* C4 Ca3 Na1 O12 in No. 155: r2SCAN magnetization M 0.05 Bohr magnetons per atom
* As1 Cr1 Zr1 in No. 62, using the ZrCrP cell parameters: PBEsol magnetization M 0.00 Bohr magnetons per atom
* Mn1 Mo1 O6 Pb2 in No. 87: HSE06 (remark: doubtful) magnetization M 0.31 Bohr magnetons per atom
* As1 Sb1 in No. 62: r2SCAN magnetization M 0.00 Bohr magnetons per atom
* Cu1 Ga1 U1 in No. 194, (10-10) surface plane, film thickness 4.0 Å: HSE06 magnetization M 1.17 Bohr magnetons per atom
* Li2CeSbS4 in Imma: r2SCAN magnetization M 0.12 Bohr magnetons per atom
* Al2 Ir1 V1 in No. 225: r2SCAN magnetization M 0.70 Bohr magnetons per atom
* GeSb6I2 in P-3m1: r²SCAN+rVV10 magnetization M 0.00 Bohr magnetons per atom